Calculated properties

Within r2SCAN+rVV10, MoTiSe4 (C2/m) is found to have a mean distance d_avg of the 6 nearest atoms from the Mo site of 2.552 Å.